{"compound": "Fe2IrNi", "space_group": "No. 123", "method": "r2SCAN meta-GGA", "magnetic moment [μB/formula unit]": 7.96}
{"compound": "FePtF6", "space_group": "No. 148", "method": "r2SCAN meta-GGA", "magnetic moment [μB/formula unit]": 4.0}